First-principles data

tetragonal Ni2RhZnC (space group P4/mmm) was studied in r²SCAN, where its cell volume V (Z = 1) equals 56.15 Å³ and its volume per atom equals 11.23 Å³.

Within GFN1-xTB (tight binding), SnSi7 (space group P3m1) is found to have a cell volume V (8 atoms) of 184.4 Å³.

Within LDA, monoclinic Tl4O3 (space group P21/m) is found to have a cell volume V of 260.1 Å³ and a number of formula units Z of 2.

monoclinic Y2In2SeS5 (space group Cm) was studied in PET-MAD-S 1.6+D3(BJ) (machine-learned potential), where its cell volume V equals 521.5 Å³, its number of formula units Z equals 2 and its volume per atom equals 26.08 Å³.

rutile HfO2 was studied in GGA-PBE, where its cell volume V (6 atoms) equals 75.13 Å³ and its volume per atom equals 12.52 Å³.

trigonal In3AlN4 (space group P3m1) was studied in LDA, where its cell volume V equals 112.4 Å³ and its number of formula units Z equals 1.

rhombohedral MgGeTe2 (space group R-3m) was studied in AM05, where its cell volume V (hexagonal axes, 12 atoms) equals 321.1 Å³.

monoclinic Ba3La3AsP2Se3 (space group Cm) was studied in HSE, where its cell volume V equals 772.5 Å³, its number of atoms in the cell equals 24 and its volume per atom equals 32.19 Å³.

Within GGA-PBEsol, Co5Pd3 (space group C2/m) is found to have a cell volume V (16 atoms) of 194.5 Å³ and a volume per atom of 12.16 Å³.

Within r²SCAN, delafossite LaCuO2 (space group R-3m) is found to have a cell volume V (hexagonal axes) of 217.1 Å³, a number of atoms in the cell of 12 and a volume per atom of 18.09 Å³.

monoclinic W2S3Se (space group P21/m) was studied in rev-vdW-DF2, where its cell volume V equals 224.3 Å³ and its number of formula units Z equals 2.

Within mBEEF, hexagonal NaCuGa2O4 (space group P-6m2) is found to have a cell volume V (Z = 1) of 93.34 Å³.

Within SevenNet-0 (machine-learned potential), Co9AlGa2 (space group Immm) is found to have a cell volume V of 273.5 Å³, a number of formula units Z of 2 and a volume per atom of 11.40 Å³.

As2TeS2 (space group C2/m) was studied in r2SCAN+rVV10, where its cell volume V equals 493.4 Å³, its number of formula units Z equals 4 and its volume per atom equals 24.67 Å³.

trigonal NbTiMo4 (space group P3m1) was studied in HISS, where its cell volume V equals 94.09 Å³, its number of formula units Z equals 1 and its volume per atom equals 15.68 Å³.

Within GGA-PBE, orthorhombic ordered Hg2SnS2Te0.5Se0.5 (space group Amm2) is found to have a cell volume V of 595.4 Å³ and a number of atoms in the cell of 24.